First-principles data

r2SCAN meta-GGA run on NdMgSn (space group I4/mmm) finished: bulk modulus B0 = 58 GPa